DFT results

Formula, Symmetry, System, Theory, Result
C8H15Cl3HgN2, Cc, -, r2SCAN+rVV10, E_above_hull 156 meV atom⁻¹; crystal binding energy relative to isolated atoms 4.09 eV/atom; mass per unit volume 2.34 g/cm³; heat of formation with spin-orbit effects included -0.265 eV/atom
In2SiS3, P-1, n-type conduction, HSE06+SOC, thermopower at 300 K for a doping level of 1e+18 cm⁻³ -495 μV/K; thermopower at 300 K for a doping level of 1e+19 cm⁻³ -301 μV/K; thermopower at 300 K for a doping level of 1e+20 cm⁻³ -141 μV/K; thermopower at 300 K for a doping level of 1e+21 cm⁻³ -50 μV/K
LuNi0.375V0.625O3, Pnma, random solid solution, r2SCAN+U, ⟨dNN(V–O)⟩ 1.97 Å; ⟨dNN(Ni–O)⟩ 2.06 Å
IrPt2Sb6, P-31m, -, r²SCAN, ε2 at 3 eV excluding the intraband (Drude) term 24; ε2 at 5 eV excluding the intraband (Drude) term 8.1